{"compound": "monoclinic RuP3 (ruthenium phosphide)", "space_group": "C2/c, no. 15", "method": "HSE06 hybrid DFT", "unit cell volume [Å³]": 480.6, "number of atoms in the cell": 32}
{"compound": "Zr2MoAu", "space_group": "P4/mmm", "method": "DFT (PBEsol)", "unit cell volume [Å³]": 74.59, "number of formula units Z": 1}
{"compound": "monoclinic Ba8Pt2Au3 intermetallic", "space_group": "C2/m, no. 12", "method": "r2SCAN meta-GGA", "unit cell volume [Å³]": 1141, "number of atoms in the cell": 26, "volume per atom [Å³]": 43.90}
{"compound": "orthorhombic BaZn2P2 (barium zinc phosphide)", "space_group": "Pnma, no. 62", "method": "HSE06 hybrid DFT", "unit cell volume [Å³]": 427.8, "number of formula units Z": 4, "volume per atom [Å³]": 21.39}
{"compound": "cubic La4IrZn intermetallic", "space_group": "F-43m, no. 216", "method": "r2SCAN meta-GGA", "unit cell volume (Z = 16) [Å³]": 2814}
{"compound": "trigonal V6CO2", "space_group": "P-31m, no. 162", "method": "DFT (PBEsol)", "unit cell volume (9 atoms) [Å³]": 93.73}
{"compound": "monoclinic Ba2Si6P6S5", "space_group": "C2, no. 5", "method": "r2SCAN+rVV10", "unit cell volume [Å³]": 825.4, "number of formula units Z": 2, "volume per atom [Å³]": 21.72}
{"compound": "cubic BaMoSe3 (barium molybdenum selenide)", "space_group": "Pm-3m, no. 221", "method": "DFT (PBEsol)", "unit cell volume (5 atoms) [Å³]": 123.4}
{"compound": "tetragonal CoIn2 intermetallic", "space_group": "P4/mmm, no. 123", "method": "r2SCAN meta-GGA", "unit cell volume (3 atoms) [Å³]": 57.51}
{"compound": "TiNi4Pt5", "space_group": "P4/mmm", "method": "PET-OMat-S (machine-learned potential)", "unit cell volume (10 atoms) [Å³]": 137.3}
{"compound": "tetragonal La2RhIn4Ge2 (lanthanum rhodium indium germanide)", "space_group": "I4/mmm, no. 139", "method": "MACE-MPA-0 (machine-learned potential)", "unit cell volume [Å³]": 447.5, "number of formula units Z": 2, "volume per atom [Å³]": 24.86}
{"compound": "monoclinic MgTi3Se6 (magnesium titanium selenide)", "space_group": "P2_1/m, no. 11", "method": "r2SCAN+rVV10", "unit cell volume (Z = 2) [Å³]": 425.8}
{"compound": "trigonal CdZn2Te3 (cadmium zinc telluride)", "space_group": "P3m1, no. 156", "method": "DFT (PBEsol)", "unit cell volume [Å³]": 360.1, "number of atoms in the cell": 12}
{"compound": "cubic Ba2YPaO6 (barium yttrium protactinium oxide)", "space_group": "Fm-3m, no. 225", "method": "r2SCAN meta-GGA", "unit cell volume [Å³]": 681.2, "number of atoms in the cell": 40}
{"compound": "KAu4In6", "space_group": "P-6m2", "method": "r2SCAN meta-GGA", "unit cell volume (11 atoms) [Å³]": 256.4}
{"compound": "tetragonal CaZn2AlSi (calcium zinc aluminum silicide)", "space_group": "I-4m2, no. 119", "method": "SevenNet-0 (machine-learned potential)", "unit cell volume (Z = 2) [Å³]": 188.9, "volume per atom [Å³]": 18.89}
{"compound": "triclinic AuSiF6", "space_group": "P-1, no. 2", "method": "r2SCAN meta-GGA", "unit cell volume (8 atoms) [Å³]": 100.9}
{"compound": "Si2CGe", "space_group": "P3m1", "method": "PET-OMat-S (machine-learned potential)", "unit cell volume [Å³]": 121.8, "number of atoms in the cell": 8, "volume per atom [Å³]": 15.22}
{"compound": "wurtzite GaN", "space_group": "P6_3mc, no. 186", "method": "r2SCAN meta-GGA", "unit cell volume [Å³]": 45.75, "number of atoms in the cell": 4}
{"compound": "tetragonal Y2SnMoO8 (yttrium tin molybdenum oxide)", "space_group": "I-4, no. 82", "method": "DFT (PBEsol)", "unit cell volume [Å³]": 294.9, "number of formula units Z": 2}
{"compound": "orthorhombic Li2In3Ge3 (lithium indium germanide)", "space_group": "Imm2, no. 44", "method": "r2SCAN meta-GGA", "unit cell volume [Å³]": 367.8, "number of formula units Z": 2}
{"compound": "chalcanthite (CuSO4·5H2O)", "method": "RPBE", "remark": "it relaxed far from the starting structure", "unit cell volume [Å³]": 473.8, "number of formula units Z": 2}
{"compound": "orthorhombic CsTlBrF2", "space_group": "Imm2, no. 44", "method": "DFT (PBE)", "unit cell volume [Å³]": 588.4, "number of atoms in the cell": 20, "volume per atom [Å³]": 29.42}
{"compound": "cubic Co20Ga3B6 (cobalt gallium boride)", "space_group": "Fm-3m, no. 225", "method": "r2SCAN meta-GGA", "unit cell volume (116 atoms) [Å³]": 1130, "volume per atom [Å³]": 9.740}
{"compound": "orthorhombic RhPd5 intermetallic", "space_group": "Cmmm, no. 65", "method": "r2SCAN meta-GGA", "unit cell volume [Å³]": 176.5, "number of formula units Z": 2, "volume per atom [Å³]": 14.71}
{"compound": "TiTaGaC", "space_group": "P-3m1", "method": "PET-MAD-S 1.6 (machine-learned potential)", "unit cell volume [Å³]": 111.0, "number of atoms in the cell": 8}
{"compound": "cubic La20Cr8C12Te7", "space_group": "Fm-3m, no. 225", "method": "r2SCAN meta-GGA", "unit cell volume [Å³]": 4488, "number of formula units Z": 4}
{"compound": "orthorhombic GaSc2N3 (gallium scandium nitride)", "space_group": "Immm, no. 71", "method": "MACE-MPA-0 (machine-learned potential)", "unit cell volume [Å³]": 130.3, "number of formula units Z": 2}
{"compound": "Mg4CuZn", "space_group": "I422", "method": "DFT (PBEsol)", "unit cell volume (12 atoms) [Å³]": 220.9, "volume per atom [Å³]": 18.41}
{"compound": "(NO)(BF4)", "space_group": "Pnma", "method": "HSE06+D3", "unit cell volume [Å³]": 353.9, "number of atoms in the cell": 28}
{"compound": "α-Sn", "space_group": "Fd-3m", "method": "DFT (PBE)", "unit cell volume [Å³]": 292.2, "number of atoms in the cell": 8}
{"compound": "monoclinic AgGe2P3", "space_group": "Cc, no. 9", "method": "optPBE-vdW", "unit cell volume (24 atoms) [Å³]": 525.1}